When InRuLa3 [P6_3/mmc] is calculated with r²SCAN, the 5d-projected electron count per La site in the occupied bands is 2.1, the centroid of the occupied La 5d PDOS (E_F = 0) is -1.64 eV, the 4f-projected electron count per La site in the occupied bands is 0.2, the centroid of the occupied La 4f PDOS (E_F = 0) is -1.37 eV, the 4d-projected electron count per Ru site in the occupied bands is 7.3 and the centroid of the occupied Ru 4d PDOS (E_F = 0) is -2.20 eV.
We ran r²SCAN on AuPd2RhMg4 [R-3m] and found that its 4d-projected electron count per Rh site in the occupied bands is 9.0, its centroid of the occupied Rh 4d PDOS (E_F = 0) is -2.02 eV, its 4d-projected electron count per Pd site in the occupied bands is 9.6, its centroid of the occupied Pd 4d PDOS (E_F = 0) is -3.23 eV, its 5d-projected electron count per Au site in the occupied bands is 9.8 and its centroid of the occupied Au 5d PDOS (E_F = 0) is -5.42 eV.
When davidlloydite (Zn3(AsO4)2·4H2O) is calculated with r²SCAN, the 3d-projected electron count per Zn site in the occupied bands is 9.9, the centre of gravity of the occupied Zn 3d states with respect to the top of the valence band is -3.70 eV, the 1s-projected electron count per H site in the occupied bands is 0.4, the centre of gravity of the occupied H 1s states with respect to the top of the valence band is -6.81 eV, the 4s-projected electron count per As site in the occupied bands is 0.5 and the centre of gravity of the occupied As 4s states with respect to the top of the valence band is -8.39 eV.
When Al6Cu2Ni [Immm] is calculated with r²SCAN, the 3d-projected electron count per Ni site in the occupied bands is 8.9, the centroid of the occupied Ni 3d PDOS (E_F = 0) is -2.41 eV, the 3d-projected electron count per Cu site in the occupied bands is 9.7, the centroid of the occupied Cu 3d PDOS (E_F = 0) is -4.18 eV, the 3p-projected electron count per Al site in the occupied bands is 2.2 and the centroid of the occupied Al 3p PDOS (E_F = 0) is -3.49 eV.